At the hybrid DFT (HSE06) level, Ta2PtGa3 (R-3m, rhombohedral) shows a ΔHf of -0.48 eV atom⁻¹.

At the DFT (r2SCAN) level, B19 AuCd (Pmma, orthorhombic) shows a distance between the nearest gold and cadmium atoms of 2.91 Å.

According to DFT (r2SCAN), HfTiAu4 (P4/mmm, tetragonal) has a Fermi-level DOS projected onto Hf 5d orbitals (per eV per Hf atom) of 0.88, a Fermi-level DOS projected onto Ti 3d orbitals (per eV per Ti atom) of 1.05 and a Fermi-level DOS projected onto Au 5d orbitals (per eV per Au atom) of 0.060.

According to r2SCAN+rVV10, Sc5Bi4Te (I4/m) has a K0 of 67 GPa.

According to r2SCAN+U, CuNi2Ti3(PO4)6 (P1) has an energy above hull (E_hull) of 37 meV atom⁻¹ and a theoretical density of 3.46 g/cc.

At the DFT (r2SCAN) level, CuPtWO6 (Pc) shows a me* (DOS) of 5.9 mₑ, a Nc at room temperature of 3.6e+20 per cm³, a ΔE to next CB (same spin) of 0.02 eV, an effective hole mass of 4.3 mₑ, a mh* (DOS) of 7.1 mₑ and a Nv at room temperature of 4.8e+20 per cm³.

At the DFT (r2SCAN) level, a HgZnSnO4(001) slab (P4122, tetragonal) shows a surface energy σ of 0.83 J/m2.

At the hybrid DFT (HSE06) level, the (10-14) surface of KYO2 (R-3m) (ending in O over KY, from the bulk band edges) shows a conduction band minimum below the vacuum level of -0.64 eV.

At the DFT (r2SCAN) level, the (101) surface of VRhZn (P4/nmm) (ending in half a plane of Rh over VZn) shows a surface energy σ of 2.37 J/m2.

At the DFT (r2SCAN) level, SrZn2Ga2 (I4/mmm, tetragonal) shows a reflectivity at 450 nm of 53 %, a reflectivity at 550 nm of 52 %, a reflectivity at 633 nm of 40 % and a reflectivity at 650 nm of 41 %.

At the DFT (r2SCAN) level, B2 RuGa shows a magnetization M of 0.00 μB per atom.

According to DFT (r2SCAN), Pd5Pt5Zn2 (C2/m, monoclinic) has a K0 of 210 GPa.

According to r2SCAN+U+rVV10, KCuFeCl5 (C2/c, monoclinic) has a volume of 24.4 Å^3/atom.

According to DFT (r2SCAN), NaInSi2O6 pyroxene has a percentage change in lattice constant a for a volume change of 1% of 0.36, a percentage b-axis strain at 1% volumetric strain of 0.39 and a % change in c per 1% change in cell volume of 0.33.

At the DFT (r2SCAN) level, RuIr5Ga6 (Immm, orthorhombic) shows a N(EF) of 0.15 per eV per atom.

At the DD-RSH-CAM level, Li incorporated on the Zn sublattice in ZnPdF6 (R-3, rhombohedral) (remark: further charges may be stable) shows a (0/1−) charge transition level above the VBM of 2.20 eV and a (0/1−) charge transition level below the CBM of 4.51 eV.